Simulation summary

WPo₃O₉ (R3̄); r2SCAN+rVV10; wavenumber of the lowest optical phonon at the Γ point: 50 1/cm; highest Γ-point phonon frequency including LO–TO splitting: 891 1/cm; lowest principal static relative permittivity: 19.86
K₂PdAs₂ (Cmcm); r2SCAN+rVV10; wavenumber of the lowest optical phonon at the Γ point: 46 1/cm; highest Γ-point phonon frequency including LO–TO splitting: 291 1/cm